{"formula": "Sr3BiN", "sg": "P63/mmc, #194", "xc": "r²SCAN+rVV10", "nearest-neighbour Sr–N distance [angstrom]": 2.51, "nearest-neighbour Sr–Bi distance [angstrom]": 3.64}
{"formula": "Bi3ZrNbO9", "sg": "P21, #4", "xc": "DFT-r2SCAN", "nearest-neighbour Nb–O distance [angstrom]": 1.83, "nearest-neighbour Zr–O distance [angstrom]": 1.98, "nearest-neighbour Bi–O distance [angstrom]": 2.15}